Calculations on Ba₄CuZn [P4/mmm, No. 123] with DFT-r2SCAN yield a cell volume V of 252.6 Å³, a number of formula units Z of 1 and a volume per atom of 42.09 Å³.
With DFT-PBEsol, we obtain for MgTiZn [P4/nmm] a unit cell volume of 103.4 Å³ and a number of atoms in the cell of 6.
Calculations on Ga₄P₃Sb [R3m, No. 160] with PET-OMAD-S (machine-learned potential) yield a unit cell volume (hexagonal axes) of 527.5 Å³, a number of formula units Z of 3 and a volume per atom of 21.98 Å³.
Calculations on CrKr2F10 [R-3m] with r2SCAN+rVV10 yield a unit cell volume (hexagonal axes, 39 atoms) of 953.5 Å³.